Computed values

Formula & Theory & Remark & Result \\
\hline
bilayer with W0.75Mo0.25Se2 on top of PtSe2 & r²SCAN+rVV10 with HSE06 band edges & this method failed a lab check: barrier for holes & ΔE_v (PtSe2 relative to W0.75Mo0.25Se2) -0.472 eV \\
bilayer with In2Se3-tet on top of PtS2 & r²SCAN+rVV10 with HSE06 band edges & this method failed a lab check: barrier for holes & ΔE_v (PtS2 relative to In2Se3-tet) -1.36 eV \\